First-principles data

* rhombohedral CoPdNi₂ [R3m], +2.4% biaxial strain in the (0001) plane: DFT (PBEsol) density of states within about 0.2 eV of the Fermi level 1.281 states/eV per atom, mean Fermi velocity 2.638 10⁵ m/s, spin polarisation near the Fermi level -71.40 %, largest spin moment on one atom 1.859 μB, energy relative to the unstrained cell 16.26 meV/atom, mean in-plane stress, positive in tension 8.717 GPa